Computed values

Task: estimate the r2SCAN+rVV10 result for B33 HfNi.
Answer: unit-cell volume (8 atoms) 126.5 Å³

Task: estimate the optB88-vdW result for YNbAs2Cl2 (P-6m2).
Answer: unit cell volume (Z = 1) 135.6 Å³ and volume per atom 22.60 Å³